DFT results

PBE+U gives Co1 Eu4 In1 in F-43m a volume of the unit cell (Z = 16) of 3093 Å³. PBEsol gives As2 Be2 Mg1 in P-3m1 a volume of the unit cell of 78.67 Å³ and a number of formula units Z of 1. r²SCAN gives Ge6 Pb1 Si5 in P3m1 a volume of the unit cell (Z = 1) of 272.9 Å³. r²SCAN predicts that barium orthogermanate (Ba2GeO4) in Ama2 has a volume of the unit cell of 502.5 Å³, a number of formula units Z of 4 and a volume per atom of 17.95 Å³. r²SCAN gives CrFe14Ge in Cmmm a volume of the unit cell (Z = 2) of 381.8 Å³. r²SCAN gives Ag5 Cu2 in C2/m a volume of the unit cell of 218.9 Å³, a number of atoms in the cell of 14 and a volume per atom of 15.64 Å³. r²SCAN predicts that Na4NbO5 in P-1 has a volume of the unit cell (Z = 2) of 249.4 Å³ and a volume per atom of 12.47 Å³. PBE predicts that As1 Ca1 Ni1 in I4_1md has a volume of the unit cell (36 atoms) of 698.4 Å³ and a volume per atom of 19.40 Å³. SevenNet-0 (machine-learned potential) gives In3 La2 S6 Y1 in C2/m a volume of the unit cell of 663.4 Å³ and a number of formula units Z of 2. PBEsol gives FeCr2Se5 in Cmcm a volume of the unit cell (32 atoms) of 605.4 Å³. r²SCAN predicts that Ge6 Ho1 Mn6 in P6/mmm has a volume of the unit cell of 188.5 Å³ and a number of formula units Z of 1. MACE-MPA-0 (machine-learned potential) gives InGaNSb in R3m a volume of the unit cell (hexagonal axes) of 266.7 Å³, a number of atoms in the cell of 12 and a volume per atom of 22.22 Å³. HSE06 gives As4 Be1 Ge2 Mg1 in I-4 a volume of the unit cell of 354.6 Å³ and a number of formula units Z of 2. rigid-ion Morse (force field) gives O6 Sn1 Sr2 Ti1 in Fm-3m a volume of the unit cell (40 atoms) of 509.4 Å³ and a volume per atom of 12.73 Å³. r2SCAN+rVV10 predicts that CsAgB2Se4 in Ima2 has a volume of the unit cell (32 atoms) of 913.9 Å³. r²SCAN gives Hf1 Zn5 Zr4 in P4/mmm a volume of the unit cell of 182.0 Å³ and a number of formula units Z of 1. vdW-DF-C09 predicts that Cd1 F6 Mg1 Rb2 in Fm-3m has a volume of the unit cell of 607.8 Å³ and a number of atoms in the cell of 40. r²SCAN predicts that Cs4 Cu1 Rb1 Sb2 in R-3m has a volume of the unit cell (hexagonal axes) of 1065 Å³ and a number of atoms in the cell of 24. MACE-MPA-0 (machine-learned potential) predicts that BeZn2SSe2 in Imm2 has a volume of the unit cell (Z = 2) of 244.7 Å³ and a volume per atom of 20.40 Å³. r²SCAN gives Ga1 N4 Sc1 Y2 in I-4m2 a volume of the unit cell (16 atoms) of 204.3 Å³. r²SCAN gives Nb3 Ta4 in P6/mmm a volume of the unit cell (Z = 1) of 129.1 Å³ and a volume per atom of 18.44 Å³. PBEsol predicts that rhombohedral BiAlO3 has a volume of the unit cell (hexagonal axes, Z = 6) of 330.3 Å³. PET-MAD-S 1.6 (machine-learned potential) gives At1 Lu3 O4 in P4/mmm a volume of the unit cell (Z = 1) of 138.2 Å³. PBEsol predicts that Au1 Ba2 P1 in R-3m has a volume of the unit cell (hexagonal axes) of 419.3 Å³ and a number of atoms in the cell of 12.